Simulation summary

rhombohedral LiMnVO₅ (R32) by r²SCAN+U => largest site-resolved magnetic moment 2.57 μB, magnetisation μ0M 0.00 T, ferromagnetic stabilization energy relative to the lowest competing magnetic order -27.5 meV per magnetic atom
tetragonal Rb₂MnV₂O₇ (P4₂/mnm) by r²SCAN+U => largest site-resolved magnetic moment 4.03 μB, magnetisation μ0M 0.00 T, ferromagnetic stabilization energy relative to the lowest competing magnetic order -1 meV per magnetic atom
tetragonal YCrO₄ (I4₁/a) by r2SCAN meta-GGA (remark: the magnetic order is undecided) => largest site-resolved magnetic moment 0.78 μB, magnetisation μ0M 0.17 T, ferromagnetic stabilization energy relative to the lowest competing magnetic order 1 meV per magnetic atom
Sc2TcO5 (P42/m) by r2SCAN meta-GGA => largest site-resolved magnetic moment 1.12 μB, magnetisation μ0M 0.00 T, ferromagnetic stabilization energy relative to the lowest competing magnetic order -205 meV per magnetic atom
Fe2NCl (Pna21) by r²SCAN+rVV10 => largest site-resolved magnetic moment 2.90 μB, magnetisation μ0M 0.00 T, ferromagnetic stabilization energy relative to the lowest competing magnetic order -395 meV per magnetic atom
rhombohedral Fe₂TaVO₆ (R3) by r2SCAN meta-GGA => largest site-resolved magnetic moment 3.54 μB, magnetisation μ0M 0.22 T, ferromagnetic stabilization energy relative to the lowest competing magnetic order -106.6 meV per magnetic atom
cubic Co₃Rh₄In (Im3̄m) by r2SCAN meta-GGA => largest site-resolved magnetic moment 2.34 μB, magnetisation μ0M 1.02 T, absolute value of the spin polarization at EF 71 %, ferromagnetic stabilization energy relative to the lowest competing magnetic order 194 meV per magnetic atom
trigonal PrIr₂O₆ (P3̄1m) by DFT (PBE) (remark: 4f moments left out) => largest site-resolved magnetic moment 0.61 μB, magnetisation μ0M 0.00 T, ferromagnetic stabilization energy relative to the lowest competing magnetic order -17 meV per magnetic atom
tetragonal NaMn₂AsS (I4₁md) by r2SCAN meta-GGA => largest site-resolved magnetic moment 3.88 μB, magnetisation μ0M 0.00 T, ferromagnetic stabilization energy relative to the lowest competing magnetic order -514 meV per magnetic atom
cubic Cu₂MnIn (Fm3̄m) by r2SCAN meta-GGA => largest site-resolved magnetic moment 3.98 μB, magnetisation μ0M 0.80 T, absolute value of the spin polarization at EF 23 %, ferromagnetic stabilization energy relative to the lowest competing magnetic order 54 meV per magnetic atom [measured: saturation magnetisation 0.77 T (low temperature, T to 0 K)]
monoclinic CuMnCl₄ (P2₁/c) by r²SCAN+rVV10 => largest site-resolved magnetic moment 4.30 μB, magnetisation μ0M 0.00 T, ferromagnetic stabilization energy relative to the lowest competing magnetic order -57.4 meV per magnetic atom
tetragonal MnRuRhP (P4/nmm) by r2SCAN meta-GGA => largest site-resolved magnetic moment 3.74 μB, magnetisation μ0M 1.11 T, absolute value of the spin polarization at EF 85 %, ferromagnetic stabilization energy relative to the lowest competing magnetic order 49.1 meV per magnetic atom
trigonal Mn(OH)₃ (P3) by r²SCAN+rVV10 => largest site-resolved magnetic moment 3.80 μB, magnetisation μ0M 0.91 T, absolute value of the spin polarization at EF 100 %, ferromagnetic stabilization energy relative to the lowest competing magnetic order 41 meV per magnetic atom
rhombohedral InVF₃ (R3̄) by r²SCAN+U => largest site-resolved magnetic moment 2.26 μB, magnetisation μ0M 0.00 T, ferromagnetic stabilization energy relative to the lowest competing magnetic order -55 meV per magnetic atom
MnBeGe (P4/nmm) by r2SCAN meta-GGA => largest site-resolved magnetic moment 3.59 μB, magnetisation μ0M 0.00 T, absolute value of the spin polarization at EF 0.0 %, ferromagnetic stabilization energy relative to the lowest competing magnetic order -143 meV per magnetic atom
Mn8PdAu (P4/mmm) by r2SCAN meta-GGA => largest site-resolved magnetic moment 3.96 μB, magnetisation μ0M 0.00 T, absolute value of the spin polarization at EF 0.0 %, ferromagnetic stabilization energy relative to the lowest competing magnetic order -235 meV per magnetic atom
tetragonal NaMnN₂ (I4̄2d) by r2SCAN meta-GGA => largest site-resolved magnetic moment 1.46 μB, magnetisation μ0M 0.00 T, absolute value of the spin polarization at EF 0.0 %, ferromagnetic stabilization energy relative to the lowest competing magnetic order -20.6 meV per magnetic atom
Al4CrO5(OH)5 (Cmc21) by r²SCAN+rVV10 => largest site-resolved magnetic moment 2.37 μB, magnetisation μ0M 0.00 T, ferromagnetic stabilization energy relative to the lowest competing magnetic order -1 meV per magnetic atom
triclinic Co₄F₁₁ (P1) by r2SCAN meta-GGA => largest site-resolved magnetic moment 3.01 μB, magnetisation μ0M 0.05 T, absolute value of the spin polarization at EF 53 %, ferromagnetic stabilization energy relative to the lowest competing magnetic order -67 meV per magnetic atom
UScBi2 (R-3m) by DFT (PBE) => largest site-resolved magnetic moment 2.51 μB, magnetisation μ0M 0.00 T, absolute value of the spin polarization at EF 0.0 %, ferromagnetic stabilization energy relative to the lowest competing magnetic order -10 meV per magnetic atom
monoclinic MnCrO₃(OH) (P2₁) by r²SCAN+U => largest site-resolved magnetic moment 2.56 μB, magnetisation μ0M 0.00 T, ferromagnetic stabilization energy relative to the lowest competing magnetic order -5.4 meV per magnetic atom
orthorhombic CoSi₂O₅ (Cccm) by r²SCAN+U => largest site-resolved magnetic moment 2.49 μB, magnetisation μ0M 0.00 T, ferromagnetic stabilization energy relative to the lowest competing magnetic order -19 meV per magnetic atom
layered perovskite Sr₂MoO₄ by r2SCAN meta-GGA => largest site-resolved magnetic moment 0.85 μB, magnetisation μ0M 0.00 T, absolute value of the spin polarization at EF 0.0 %, ferromagnetic stabilization energy relative to the lowest competing magnetic order -72 meV per magnetic atom
tetragonal NbV₄O₅ (I4/m) by r²SCAN+U => largest site-resolved magnetic moment 2.31 μB, magnetisation μ0M 1.57 T